Computed values

## cubic Pd2MnSn (Fm-3m), transition: Curie
DFT (r2SCAN) results
proportion of spin magnitude preserved under magnetic disorder: 101 %
pressure change on spin disordering: 0.3 GPa